Compound & Symmetry & Method & Formation energy [eV per atom] \\
\hline
Hf2Ru & P-3m1 & r2SCAN meta-GGA & -0.3 \\